MoWSi (F-43m) | DFT-PBEsol | softest optical mode frequency at q = 0 (negative if unstable) 190.5 cm⁻¹
Mn2Hf3 (I4/mmm) | DFT-r2SCAN | maximum on-site magnetic moment 3.58 Bohr magnetons | net magnetization 0.00 T | abs(P(E_F)) 0.0 % | ferromagnetic stabilization energy relative to the lowest competing magnetic order -14 meV per magnetic atom
TiSiO4 (Cmmm), +1.5% biaxial strain in the (001) plane, other dimensions held | DFT-PBEsol | strain energy E_s 6.130 meV per atom | average in-plane stress (σ_xx + σ_yy)/2 (tensile > 0) 7.424 GPa
CaLiP (Pnma) | r²SCAN+rVV10 | ε_s 16.1
Pa3Ir3Sb4 (I-43d) | DFT-r2SCAN | crystallographic density D_x 13.00 g/cm³ | signed distance to the hull of all other phases (positive above) -168 meV per atom | E_coh per atom 5.97 eV atom⁻¹
CaF2 (Fm-3m) | DFT-r2SCAN | bulk elastic modulus 90 GPa [measured: bulk modulus 86 GPa (from single-crystal elastic constants)]
TlCd3CaNa (P63mc) | DFT-r2SCAN | V/N 25.4 Å^3/atom
Ni3CuI8 (C2/m), atomically thin sheet, 1 layer | PBE+D3(BJ) | cleaving energy 0.31 J m-2
3C-SiC, +2% uniaxial strain along [001], other dimensions held | DFT-PBE | strain energy E_s 4.927 meV per atom | uniaxial stress (tension positive) 7.577 GPa
ZrAgF6 (P-1) | DFT-r2SCAN | E_f -2.96 eV atom⁻¹
Zn3RhSc2 (R-3m) | DFT-r2SCAN | V/N 16.2 Å^3/atom
SbNS2Cl6 (Immm) | rev-vdW-DF2 | crystallographic density D_x 2.69 g/cm³ | signed distance to the hull of all other phases (positive above) 88 meV per atom